First-principles data

With r2SCAN+D4, we obtain for LaZrPt intermetallic [P4/nmm] a mass density of 9.14 g/cc, a ΔE vs. competing phases of -33 meV/atom and a total DOS at the Fermi energy of 0.77 per eV per atom.
With r²SCAN, we obtain for WRe₃ intermetallic [P4₂/mmc] a mass density of 20.33 g/cc, a ΔE vs. competing phases of 118 meV/atom, an E_coh per atom of 7.55 eV per atom and a total DOS at the Fermi energy of 0.69 per eV per atom.
Calculations on Zr6ON2 [Pnnm] with r²SCAN yield a mass density of 6.77 g/cc, a ΔE vs. competing phases of 35 meV/atom, an E_coh per atom of 6.72 eV per atom and a total DOS at the Fermi energy of 0.70 per eV per atom.
Calculations on the nickel chromium oxide Ni₂Cr₃O₁₂ [P2₁/c] with r²SCAN yield a mass density of 3.55 g/cc, a ΔE vs. competing phases of 74 meV/atom and an E_coh per atom of 4.66 eV per atom.
Calculations on the mercury arsenide HgAs [P3̄m1] with r2SCAN+D4 yield a mass density of 8.36 g/cc.
With r²SCAN, we obtain for the copper titanium oxide Cu₂TiO₅ [Pnnm] a mass density of 4.55 g/cc, a ΔE vs. competing phases of 151 meV/atom and an E_coh per atom of 4.82 eV per atom.
With r²SCAN, we obtain for ordered FeGa₀.₂₅Al₀.₇₅ [P4/mmm] a mass density of 6.07 g/cc, a ΔE vs. competing phases of -5 meV/atom, an E_coh per atom of 4.26 eV per atom and a total DOS at the Fermi energy of 0.22 per eV per atom.
With r²SCAN, we obtain for the mercury beryllium telluride HgBe₄Te₅ [I4̄] a mass density of 5.87 g/cc, a ΔE vs. competing phases of 23 meV/atom and an E_coh per atom of 3.09 eV per atom.
With r2SCAN+rVV10, we obtain for a-Al-La-O-N (cation ratio Al:La = 60:40, N/(N+O) = 0.44) (remark: a learned potential made the glass) a ρ of 4.72 g/cc.
With r²SCAN, we obtain for TiPt3Cu2 [Cmmm] a mass density of 15.06 g/cc, a ΔE vs. competing phases of 16 meV/atom, an E_coh per atom of 5.54 eV per atom and a total DOS at the Fermi energy of 0.38 per eV per atom.
With r²SCAN, we obtain for ordered HfIn₀.₅Ga₀.₅ [P4/mmm] a mass density of 11.43 g/cc, an average nearest-neighbour interatomic distance of 2.926 angstrom, a lattice parameter along the a axis of 3.047 angstrom, a unit cell dimension c of 8.476 angstrom and a ⟨d⟩ from the Hf site to its 12 NNs of 3.033 angstrom.
With GGA-PBEsol, we obtain for CaPt2Al [P63/mmc] a mass density of 10.16 g/cc, a ΔE vs. competing phases of 144 meV/atom and a total DOS at the Fermi energy of 0.36 per eV per atom.
With r²SCAN, we obtain for the silver beryllium tin sulfide Ag₂BeSnS₄ [I4̄2m] a mass density of 4.63 g/cc and a ΔE vs. competing phases of 35 meV/atom.
Calculations on AlSi5B23 [Cm] with r2SCAN+rVV10 yield a mass density of 2.46 g/cc, a ΔE vs. competing phases of 27 meV/atom and an E_coh per atom of 5.97 eV per atom.
With r²SCAN, we obtain for C3 N6 Sc2 [C2/m] a mass density of 2.899 g/cc, an average nearest-neighbour interatomic distance of 1.394 angstrom, a lattice parameter along the a axis of 13.62 angstrom, a b of 3.507 angstrom, a unit cell dimension c of 5.062 angstrom and a β angle of the conventional unit cell of 95.83 deg.
Calculations on the potassium barium magnesium silicide KBaMg₂Si₂ [P4mm] with r²SCAN yield a mass density of 2.77 g/cc, a ΔE vs. competing phases of 86 meV/atom, an E_coh per atom of 2.86 eV per atom and a total DOS at the Fermi energy of 0.68 per eV per atom.
Calculations on a-SiAlSrOx (Si:Al:Sr = 62:32:6) with r2SCAN+rVV10 (remark: a learned potential made the glass) yield a ρ of 2.564 g/cc, an elastic modulus (E) of 70.360 GPa, an avg. CN of cations of 4.238, an average bond length d_avg of 1.773 angstrom and an energy of formation of -3.043 eV per atom.
With r2SCAN+rVV10, we obtain for gudmundite (FeSbS) a mass density of 7.13 g/cc, a ΔE vs. competing phases of 59 meV/atom and an E_coh per atom of 3.89 eV per atom. Experiment gives it a density of 6.72 g/cm³ (gudmundite, mineral, specific gravity).
Calculations on MgNiInRhO6 [R3] with r²SCAN yield a mass density of 6.24 g/cc, a ΔE vs. competing phases of 116 meV/atom, an E_coh per atom of 4.63 eV per atom and a total DOS at the Fermi energy of 0.35 per eV per atom.
Calculations on C1 N2 Re5 Tc2 [P6̄m2] with r²SCAN yield a mass density of 16.58 g/cc, a ΔE vs. competing phases of 1 meV/atom, an E_coh per atom of 6.89 eV per atom and a total DOS at the Fermi energy of 0.32 per eV per atom.
Calculations on Ni15 O32 Pd1 Si8 [C2/m] with r2SCAN+U yield a mass density of 5.41 g/cc and a ΔE vs. competing phases of 28 meV/atom.
Calculations on the radium manganese sulfide RaMnS₂ [Cmcm] with r2SCAN+rVV10 yield a mass density of 5.46 g/cc, a ΔE vs. competing phases of -27 meV/atom and an E_coh per atom of 4.57 eV per atom.
With r2SCAN+rVV10, we obtain for rock-salt TlCl [Fm-3m] a mass density of 6.17 g/cc, a ΔE vs. competing phases of 37 meV/atom and an E_coh per atom of 2.99 eV per atom. Experimentally, it has a density of 6.37 g/cm³ (NaCl structure). Experimentally, TlCl (Pm-3m) has a cohesive energy of 121.7 kcal/mol, or 2.639 eV per atom.
Calculations on Hf₅Cu₃ intermetallic [P4/mmm] with r²SCAN yield a mass density of 12.43 g/cc, a ΔE vs. competing phases of 33 meV/atom, an E_coh per atom of 5.56 eV per atom and a total DOS at the Fermi energy of 0.65 per eV per atom.
With r2SCAN+rVV10, we obtain for germania [Fdd2] a mass density of 3.79 g/cc, a ΔE vs. competing phases of 218 meV/atom and an E_coh per atom of 4.94 eV per atom. When GeO2 (phase not stated) is measured, the density is 4.228 g/cm³ (298 K) and the cohesive energy is 340.9 kcal/mol.
With r²SCAN, we obtain for the strontium yttrium antimonide Sr₃YSb₃ [P2₁/m] (spin polarisation off) a mass density of 4.52 g/cc and an E_coh per atom of 3.67 eV per atom.
Calculations on the manganese vanadium nitride MnVN [P4/nmm] with r²SCAN yield a mass density of 6.47 g/cc, an E_coh per atom of 5.07 eV per atom and a total DOS at the Fermi energy of 0.378 per eV per atom.
With r2SCAN+rVV10, we obtain for a-Si-Al-O-N (cation ratio Si:Al = 59:41, N/(N+O) = 0.49) (remark: a learned potential made the glass) a ρ of 2.922 g/cc, an elastic modulus (E) of 170.925 GPa, an avg. CN of cations of 4.069, an average bond length d_avg of 1.757 angstrom and an energy of formation of -2.052 eV per atom.
Calculations on Zr–Al–Si metallic glass (59 at.% Zr, 15 at.% Al and 26 at.% Si) with r²SCAN (remark: a learned potential made the glass) yield a ρ of 5.506 g/cc and an energy of formation of -0.522 eV per atom.
Calculations on trigonal kalsilite (KAlSiO₄) with r²SCAN yield a mass density of 2.61 g/cc. As measured, KAlSiO4 (kalsilite, P63) has a density of 2.59 g/cm³.
With a learned potential, we obtain for a-SiSrAlOx (Si:Sr:Al = 44:44:12) a ρ of 3.431 g/cc, an atom density of 66.117 atoms/nm³ and a cation coordination number (average) of 5.284.
With r2SCAN+rVV10, we obtain for a-Sb–Te–S (36 at.% Sb, 25 at.% Te and 39 at.% S) (remark: a learned potential made the glass) a ρ of 4.801 g/cc, an elastic modulus (E) of 19.346 GPa, an average bond length d_avg of 2.629 angstrom and an energy of formation of -0.123 eV per atom.